Simulation summary

With MACE-MPA-0 (machine-learned potential), we obtain for TiMoP in Pmmn (remark: doubtful: it relaxed to a cell whose proportions differ from the given one's by over 8%) a unit-cell volume of 88.40 Å³ and a number of atoms in the cell of 6. With EAM (force field), we obtain for CoNi$_{4}$Cu$_{5}$ in C2/m a unit-cell volume of 227.2 Å³ and a number of formula units Z of 2. Calculations on NaAg$_{3}$Br$_{3}$I in P4/mmm with DFT-PBEsol yield a unit-cell volume (Z = 1) of 196.6 Å³. Calculations on VMnIrAu in Pmmm with DFT (LDA) (remark: doubtful) yield a unit-cell volume (Z = 1) of 53.94 Å³ and a volume per atom of 13.48 Å³. With DFT-r2SCAN, we obtain for AgMo$_{6}$S$_{8}$ in R$\bar{3}$ a unit-cell volume (hexagonal axes) of 823.0 Å³ and a number of formula units Z of 3. Calculations on Ti(PO$_{4}$)F in C2/c with DFT-r2SCAN yield a unit-cell volume of 335.2 Å³ and a number of formula units Z of 4. Calculations on RaCd$_{2}$Sb$_{2}$ in P$\bar{3}$m1 with DFT-r2SCAN yield a unit-cell volume of 170.5 Å³ and a number of formula units Z of 1. Calculations on Pb$_{3}$C$_{2}$Ge in P3m1 with DFT-PBEsol yield a unit-cell volume (Z = 2) of 264.5 Å³. With MACE-MPA-0 (machine-learned potential), we obtain for tin sesquioxide (Sn$_{2}$O$_{3}$) in P2$_{1}$/c a unit-cell volume of 291.3 Å³ and a number of formula units Z of 4. Calculations on Zr$_{2}$Ir$_{3}$CuSi$_{4}$ in P$\bar{4}$m2 with DFT-r2SCAN yield a unit-cell volume of 155.2 Å³ and a number of formula units Z of 1. With r²SCAN+rVV10, we obtain for ordered InP$_{0.5}$As$_{0.5}$ in P$\bar{4}$m2 a unit-cell volume (4 atoms) of 107.2 Å³. Calculations on BaSiP$_{2}$ in I$\bar{4}$2d with DFT-r2SCAN yield a unit-cell volume of 395.4 Å³, a number of atoms in the cell of 16 and a volume per atom of 24.71 Å³. Calculations on Lu$_{2}$CCl$_{2}$ in C2/m with SCAN+rVV10 yield a unit-cell volume of 199.2 Å³, a number of atoms in the cell of 10 and a volume per atom of 19.92 Å³. With PET-OMAD-S (machine-learned potential), we obtain for In$_{3}$GaAs$_{2}$Sb$_{2}$ in Pmm2 a unit-cell volume (8 atoms) of 238.7 Å³ and a volume per atom of 29.84 Å³. Calculations on CsHgNpS$_{3}$ in Cmcm with r²SCAN+rVV10 yield a unit-cell volume of 700.3 Å³ and a number of atoms in the cell of 24. With GFN1-xTB (tight binding), we obtain for PbGe$_{5}$C$_{2}$ in P3m1 a unit-cell volume (16 atoms) of 310.4 Å³. With r²SCAN+rVV10, we obtain for LiSbS2 in P-3m1 a unit-cell volume (4 atoms) of 81.60 Å³. With DFT-r2SCAN, we obtain for CaFeIrGe$_{2}$ in I$\bar{4}$m2 (remark: doubtful) a unit-cell volume (Z = 2) of 175.8 Å³. Calculations on Cs$_{4}$SeS$_{4}$ in P$\bar{4}$3m with PBEsol+D3(BJ) yield a unit-cell volume of 313.7 Å³ and a number of atoms in the cell of 9. With r²SCAN+U, we obtain for K$_{2}$Cr$_{3}$F$_{9}$ in Cm a unit-cell volume (Z = 2) of 399.0 Å³. Calculations on Pt3PdCoNiSi6 in Pm with DFT-r2SCAN yield a unit-cell volume (12 atoms) of 160.6 Å³. Calculations on Sr$_{2}$SnTiO$_{6}$ in P4/mmm with DFT-PBEsol yield a unit-cell volume (Z = 1) of 126.1 Å³. Calculations on In$_{2}$B$_{3}$P$_{3}$As$_{2}$ in R3m with DFT-r2SCAN yield a unit-cell volume (hexagonal axes, Z = 3) of 525.1 Å³. With MACE-MPA-0 (machine-learned potential), we obtain for cobalt rhodite (CoRh$_{2}$O$_{4}$) in Fd$\bar{3}$m a unit-cell volume (56 atoms) of 637.7 Å³.